Task: estimate the r2SCAN+U+rVV10 result for Ca1 Cl6 K1 Mn1 (space group C2/c).
Answer: absolute value of the nuclear quadrupole coupling constant of calcium 1.90 MHz, highest nuclear quadrupole resonance frequency of calcium 0.404 MHz, principal EFG component Vzz at the Mn site -5.00 ×10²¹ V/m², electric field gradient asymmetry η at the manganese nucleus 0.07, absolute value of the nuclear quadrupole coupling constant of manganese 39.9 MHz and highest nuclear quadrupole resonance frequency of manganese 12.0 MHz

Q: What does r2SCAN+rVV10 give for a Pm-3n Mo3Ga(100)/Pmc2_1 AlGaN2(010) [wurtzite (10-10)] junction (remark: this method failed a lab check: work of separation)?
A: The work of separation is 2.94 J/m2.

Q: What does r2SCAN+rVV10 give for Br8 Fr6 Sn1 (space group R-3)?
A: The V/N is 45 A^3/atom.

Q: What does r2SCAN give for O6 Pb2 Zr1 (space group P4_2/mnm)?
A: The mass density is 8.12 g cm⁻³, the formation energy ΔEcp relative to the most competing phases is 46 meV per atom and the cohesive energy Ec is 5.00 eV atom⁻¹.

Task: estimate the r2SCAN result for Mo1 Ni5 Rh6 (space group Cmmm).
Answer: NN Ni–Rh separation 2.57 Å and NN Mo–Rh separation 2.61 Å

Q: What does r2SCAN+rVV10 give for Sc3Bi2As (space group Fddd)?
A: The average net Bader charge per Sc atom is 1.58 e, the average net Bader charge per Bi atom is -1.48 e and the average net Bader charge per As atom is -1.80 e.

Q: What does HSE06 give for H in an interstitial position (H_i) in pabstite (BaSnSi3O9)?
A: The trap level Et − Ev (+/-) is 4.30 eV and the trap depth Ec − Et (+/-) is 1.50 eV.

Q: What does r2SCAN give for Ga3 Mg2 Ni2 (space group C2/m)?
A: The elastic constant C46 is 3.0 GPa.